Simulation summary

Within r2SCAN+rVV10, orthorhombic AsBiS$_{3}$ [Pnma] is found to have a total spin moment of 0.00 μB/formula unit.